First-principles data

We ran DFT (PBEsol) on Bi6O8ICl (I4/mmm) and found that its cell volume (32 atoms) is 579.3 Å³.
When black phosphorus (P) is calculated with r2SCAN+D3(BJ), the cell volume (8 atoms) is 155.4 Å³ and the volume per atom is 19.43 Å³.
We ran r2SCAN meta-GGA on Cs3KAg2Sb2 (Pm) and found that its cell volume (8 atoms) is 324.6 Å³ and its volume per atom is 40.58 Å³.
We ran DFT-LDA on YGe2NbO8 (I-4) and found that its cell volume is 246.8 Å³ and its number of atoms in the cell is 24.